Within DFT-r2SCAN, C3Ta5Ti in C2/m, No. 12 is found to have a volume of 13.8 Å³/atom.
Ag2AuZn8 in C2/m was studied in DFT-r2SCAN, where its states at Fermi level with spin-orbit coupling equals 0.24 per eV per atom.
ZrTa2N in P4/nmm was studied in DFT-r2SCAN, where its interband ε2 (0.5 eV) equals 56, its interband ε2 (0.75 eV) equals 49, its interband ε2 (1 eV) equals 38, its interband ε2 (1.25 eV) equals 37, its interband ε2 (1.5 eV) equals 37 and its interband ε2 (2 eV) equals 14.
Au4Ta3 in I4/mmm, No. 139 was studied in DFT-r2SCAN (remark: elastically unstable), where its density equals 18.1 g/cm³.
Within r²SCAN+rVV10, Cl2S2Zr in C2/m, No. 12 is found to have a quadrupole coupling size (Cl) of 14.1 MHz and a highest NQR line (Cl) of 8.09 MHz.
BrGdS in P21/c, No. 14 was studied in r²SCAN+rVV10, where its field gradient Vzz (Gd) equals 9.29 ×10²¹ V/m², its field gradient's asymmetry (Gd) equals 0.78, its quadrupole coupling size (Gd) equals 285 MHz, its highest NQR line (Gd) equals 157 MHz, its field gradient Vzz (S) equals -1.26 ×10²¹ V/m² and its field gradient's asymmetry (S) equals 0.89.
Within DFT-r2SCAN, Zn4In in Cmcm is found to have a colour CIELAB (L*) of 95, a colour CIELAB (a*) of 0.00, a colour CIELAB (b*) of -1 and a colour CIELAB (C*) of 1.
AuGaHfPd in F-43m, No. 216 was studied in MACE-MPA-0 (machine-learned potential), where its volume equals 17.3 Å³/atom.
Within DFT-r2SCAN, Cu2S2SiTe2Zn in C2, No. 5 is found to have an energy of formation of -0.41 eV/atom.
BCaN3Sr2 in P4/mmm, No. 123 was studied in r²SCAN with spin–orbit coupling, where its undoped Seebeck coefficient (900 K) equals -298 μV/K.
BaBr6InY in P-31c, No. 163 was studied in r²SCAN+rVV10, where its electrons per atom (filled shells, Br 4p) equals 5.5 and its band centre from the valence band top (filled shells, Br 4p) equals -2.38 eV.
Within DFT-r2SCAN, Ir2LaMg3PtY2 in Amm2, No. 38 is found to have a nearest neighbours (Mg–Pt) of 2.66 Å, a nearest neighbours (Mg–Ir) of 2.77 Å, a nearest neighbours (Y–Ir) of 2.98 Å and a nearest neighbours (La–Ir) of 3.01 Å.
An interstitial F atom (F_i) in 2H-moly disulfide was studied in DFT-HSE06, where its transition level above valence band (+1/-1) equals 0.28 eV and its transition level below conduction band (+1/-1) equals 1.17 eV.
CsRb2TlRe4Te10 in R3 (temperature: 300) was studied in Boltzmann equation in r²SCAN+rVV10, where its mean lattice thermal conductivity at 300 K by the Boltzmann equation in r2SCAN equals 0.16 W/(m K), its lattice thermal conductivity in its worst direction at 300 K by the Boltzmann equation in r2SCAN equals 0.16 W/(m K), its ratio of the best direction's lattice thermal conductivity to the worst's at 300 K by the Boltzmann equation in r2SCAN equals 1.02, its mean width of the phonons, as a share of their frequency, in r2SCAN with dispersion forces at 300 K equals 6.4 % and its share of the lattice thermal conductivity that is tunnelling between modes in r2SCAN with dispersion forces at 300 K equals 76 %.
CoNb2O9Ra3 in P-3m1, No. 164 was studied in r²SCAN+U, where its calculated band gap equals 2.85 eV.
Sr3Ce2ZrP6 in C2/m was studied in r²SCAN+rVV10, where its field gradient Vzz (Zr) equals 0.62 ×10²¹ V/m², its field gradient's asymmetry (Zr) equals 0.11, its quadrupole coupling size (Zr) equals 2.63 MHz and its highest NQR line (Zr) equals 0.787 MHz.